Crystal, Symmetry, Functional, Remark, net magnetization [Bohr magnetons per atom]
Ba4 P3 Pd4, #146, r²SCAN, -, 0.00
chromia, #182, r²SCAN+U, -, 0.00
Ba2CaPuO6, P21/c, r²SCAN, the magnetic order is undecided, 0.20
Li5CrCl8, Cmmm, r²SCAN, the magnetic order is undecided, 0.21
BaSi3, P63/mmc, r²SCAN, -, 0.00
Mn1 Ni2 Pt1, #123, r²SCAN, -, 1.36
rhodium diarsenide, #205, GGA-PBEsol, -, 0.00
Au1 Na5 O3, #66, r²SCAN, -, 0.00
Br2 Ge3 Se2, #15, r²SCAN+rVV10, -, 0.00
Br1 I2 Se1, #44, r²SCAN, -, 0.00
Ga2 Mn4 Ti1 Zn1, #141, r²SCAN, -, 1.46
C2 F3 K1 O3, #8, r²SCAN, -, 0.00
Li5I2Br3, I4/mmm, r²SCAN, -, 0.00
Cd7 Cl2 Se6, #6, r²SCAN+rVV10, -, 0.00
F7 K1 Mo2, #225, HSE, -, 0.00
IrO2, Pbcn, r²SCAN, -, 0.00
Cr4 Mn3 O12, #161, r²SCAN+U, -, 1.11
K2Be2O3, I213, r²SCAN+rVV10, -, 0.00
manganese tribromide, #162, r²SCAN, -, 0.25
SrZnSb2, Pnma, r²SCAN+rVV10, -, 0.00
La3 N4 Th1, #221, r²SCAN, -, 0.00
copper monotelluride, #187, HSE, -, 0.00
Na1 Ru1 Sb1, #129, r²SCAN, -, 0.00
Tl3ScF6, Cc, r²SCAN, -, 0.00